Simulation summary

At the r2SCAN level, F5 Rb1 Rh1 (Imma, no. 74) shows a net magnetization of 0.00 μB/atom.